PBEsol predicts that LiOsO$_3$ (lithium osmate) [R$\bar{3}$c] has a unit cell volume (hexagonal axes, 30 atoms) of 291.9 Å³ and a volume per atom of 9.730 Å³.

CHGNet 0.3.0 (machine-learned potential) gives Al$_4$Se$_4$TeS [Pmm2] a unit cell volume of 562.4 Å³ and a number of formula units Z of 2.

PET-OMAD-S (machine-learned potential) gives CuAu-ordered AlGaAs2 [P-4m2] a unit cell volume of 91.35 Å³ and a number of formula units Z of 1.

r2SCAN+rVV10 predicts that Ca2BN2(N3) [R-3m] has a unit cell volume (hexagonal axes) of 364.6 Å³ and a number of formula units Z of 3.

PBE predicts that Ir2GaBi [P-6m2] has a unit cell volume of 77.53 Å³ and a number of formula units Z of 1.

r2SCAN+rVV10 predicts that Ba$_7$Sn$_4$Sb$_3$O$_{21}$ [R$\bar{3}$m] has a unit cell volume (hexagonal axes, 105 atoms) of 1520 Å³.

PBEsol gives KLaSi$_2$O$_6$ [Pmn2$_1$] a unit cell volume of 312.3 Å³ and a number of formula units Z of 2.

r2SCAN predicts that PtTe [R-3m] has a unit cell volume (hexagonal axes, Z = 6) of 283.4 Å³.

vdW-DF3-opt2 predicts that PdSeS [Pc] has a unit cell volume of 122.1 Å³, a number of formula units Z of 2 and a volume per atom of 20.35 Å³.

PBE+D3(BJ) gives SbScSe$_2$Te [R3m] a unit cell volume (hexagonal axes) of 393.3 Å³, a number of formula units Z of 3 and a volume per atom of 26.22 Å³.

r2SCAN gives Sc6Se5S [C2/m] a unit cell volume (24 atoms) of 482.2 Å³.

PBEsol predicts that Sr$_3$CaTe$_4$ [Pm$\bar{3}$m] has a unit cell volume of 279.3 Å³ and a number of atoms in the cell of 8.